Formula, Symmetry, System, Method, Remark, Result
Bi3SbO7, P-1, "Cr incorporated on the Sb sublattice, site 1a at 0 0 0", hybrid DFT (HSE06), -, transition level above valence band (+1/0) 0.25 eV; transition level below conduction band (+1/0) 3.28 eV; transition level above valence band (0/-1) 0.88 eV; transition level below conduction band (0/-1) 2.65 eV; transition level above valence band (-1/-2) 1.31 eV; transition level below conduction band (-1/-2) 2.22 eV
CuNb13O33, C2/m, Nb antisite on the Cu site, DD-RSH-CAM, "By its imaginary polar vibration the perfect crystal would distort at 0 K, and these numbers are for the undistorted form", transition level above valence band (+3/+2) 2.71 eV; transition level below conduction band (+3/+2) 0.31 eV
ZnMoTeO6, P21212, Fe incorporated on the Zn sublattice, hybrid DFT (HSE06), -, transition level above valence band (+1/0) 2.30 eV; transition level below conduction band (+1/0) 1.83 eV
tin tetraborate, Pmn21, Sb incorporated on the Sn sublattice, r2SCAN with HSE06 band edges, further charges may be stable, transition level above valence band (+1/0) 3.24 eV; transition level below conduction band (+1/0) 1.55 eV; transition level above valence band (0/-1) 4.11 eV; transition level below conduction band (0/-1) 0.68 eV
CdBeTe2, I-42d, N on Te's site, r2SCAN+rVV10 with HSE06 band edges, -, transition level above valence band (0/-1) 0.06 eV; transition level below conduction band (0/-1) 2.68 eV
bixbyite dysprosium oxide, -, N incorporated on the O sublattice, hybrid DFT (HSE06), 4f levels left out, transition level above valence band (+3/+2) 1.10 eV; transition level below conduction band (+3/+2) 4.38 eV; transition level above valence band (0/-1) 2.38 eV; transition level below conduction band (0/-1) 3.11 eV
cubic zinc indium sulfide, -, Li incorporated on the Zn sublattice, hybrid DFT (HSE06), -, transition level above valence band (+3/-1) 0.61 eV; transition level below conduction band (+3/-1) 1.75 eV
Ag2Al2Te3Se, C2, Si incorporated on the Al sublattice, r2SCAN+rVV10 with HSE06 band edges, further charges may be stable, transition level above valence band (+1/-1) 1.50 eV; transition level below conduction band (+1/-1) 0.57 eV
Cu2InGaS4, I-4, Ga vacancy, r2SCAN with HSE06 band edges, further charges may be stable, transition level above valence band (-2/-3) 1.63 eV; transition level below conduction band (-2/-3) 0.04 eV
Bi2PdZrO6, C2, O interstitial, r2SCAN with HSE06 band edges, further charges may be stable, transition level above valence band (-1/-2) 0.67 eV; transition level below conduction band (-1/-2) 1.95 eV
Li3Zn2SbO6, C2/m, W incorporated on the Sb sublattice, hybrid DFT (HSE06), -, transition level above valence band (+1/0) 3.27 eV; transition level below conduction band (+1/0) 1.28 eV; transition level above valence band (0/-1) 4.03 eV; transition level below conduction band (0/-1) 0.52 eV
LiGeBO4, I-4, B vacancy defect, r2SCAN with HSE06 band edges, further charges may be stable, transition level above valence band (-2/-3) 4.32 eV; transition level below conduction band (-2/-3) 2.46 eV
LaAuO, P4/nmm, H in an interstitial position, hybrid DFT (HSE06), "The perfect crystal gains by a distortion that a defect or a carrier set off in another calculation, so it is probably unstable at 0 K, and these numbers are for the undistorted form", transition level above valence band (+1/0) 0.38 eV; transition level below conduction band (+1/0) 0.00 eV
In2O(PO4), P-1, P vacancy, hybrid DFT (HSE06), -, transition level above valence band (+2/+1) 0.26 eV; transition level below conduction band (+2/+1) 3.08 eV; transition level above valence band (+1/0) 1.27 eV; transition level below conduction band (+1/0) 2.08 eV
magnesium heptaboride, Imma, "Mg vacancy defect, site 4e at 0 0.25 0.63", r2SCAN with HSE06 band edges, -, transition level above valence band (0/-1) 0.70 eV; transition level below conduction band (0/-1) 1.46 eV; transition level above valence band (-1/-2) 1.07 eV; transition level below conduction band (-1/-2) 1.09 eV
BaAg2SnSeS3, P1, "Ag vacancy, site 1a at 0 0 0", r2SCAN+rVV10 with HSE06 band edges, -, transition level above valence band (0/-1) 0.04 eV; transition level below conduction band (0/-1) 1.17 eV